According to HSE06, Ti6N6TeS2 [P-31m] (on the lattice of Zr6N6TeS2) has a calculated Eg of 0.0 eV.
At the r²SCAN + SOC level, electrons in Ca3BiSb [Pmmn] (remark: The undoped crystal's own electrons and holes change the coefficient by 10 μV/K or more up to 10¹⁸ per cm³ at 600 K and up to 10¹⁹ at 900 K, and the second set's often at heavier doping and lower temperature too. Those values hang on the gap, and on giving electrons and holes the same relaxation time. r2SCAN usually makes a gap too narrow) shows a S at carrier concentration 1e+18 cm⁻³ and T = 300 K of -597 μV K⁻¹, a S at carrier concentration 1e+19 cm⁻³ and T = 300 K of -400 μV K⁻¹, a S at carrier concentration 1e+20 cm⁻³ and T = 300 K of -207 μV K⁻¹ and a S at carrier concentration 1e+21 cm⁻³ and T = 300 K of -51 μV K⁻¹.
At the r²SCAN level, tetragonal BaZnIn₂Sn [I4mm] shows a reflectance at a wavelength of 450 nm of 64 %, a reflectance at a wavelength of 550 nm of 59 %, a reflectance at a wavelength of 633 nm of 59 % and a reflectance at a wavelength of 650 nm of 59 %.
According to r²SCAN, Sn5GeS2Se2Te2 [Cm] (remark: doubtful: the cell and its end members may not have kept one structure) has an enthalpy of mixing ΔH_mix from the Cm end members Ge₃SSeTe and Sn₃SSeTe of 11.34 meV per atom.
According to r²SCAN+rVV10 with HSE06 band edges, substitutional I on the Te site (I_{Te}) in pyrite-type MgTe₂ [Pa-3] (at the chemical potential limit most favorable to the defect) has an E_form at the VBM (q = +1) of 0.77 eV, an E_form at the VBM (q = 0) of 1.25 eV and an E_form at the VBM (q = -1) of 2.41 eV.
According to rVV10, trigonal Ti₃SSe₃Te₂ [P3m1] has a lowest optical phonon frequency at Γ (imaginary shown as negative) of 18.66 1/cm.
At the r²SCAN level, tetragonal Y₅GaS₄ [I4/m] shows a mean Bader charge on yttrium atoms of 1.74 e, a mean Bader charge on gallium atoms of -2.13 e and a mean Bader charge on sulfur atoms of -1.64 e.
At the r²SCAN level, monoclinic Zr₃CoZn [C2/m] shows a calculated Eg of 0.0 eV.
According to WC, monoclinic Cs₂RbIr₃S₆ [Cm] (remark: doubtful: it includes the strain energy of another functional's geometry) has an enthalpy of mixing ΔH_mix from the R3m end members CsIrS₂ and RbIrS₂ of 3.222 meV per atom.
According to r²SCAN, hexagonal HfNiAl [P-62m] has a K0 of 158 GPa.
At the HSE06 level, hexagonal YHTe [P-6m2] shows a calculated minimum direct energy gap of 2.25 eV, a calculated energy gap including spin-orbit interaction of 2.12 eV and a calculated lowest direct bandgap including spin-orbit interaction of 2.12 eV.
Experiment gives FeCr2O4 (Fd-3m) a shear modulus of 104.9 GPa (chromite, spinel, single crystal, 298 K), a C11 of 322 GPa (chromite, spinel, single crystal, 298 K) and a C12 of 143.7 GPa (chromite, single crystal, 298 K). At the vdW-DF2 level, cubic FeCr₂O₄ [Fd-3m] shows an isotropic modulus of rigidity of 58.9 GPa, a polycrystalline Young's modulus E of 157 GPa, a polycrystalline Poisson's ratio ν of 0.333, an elastic constant C11 of 203 GPa, an elastic constant C12 of 134 GPa and an elastic constant C13 of 134 GPa.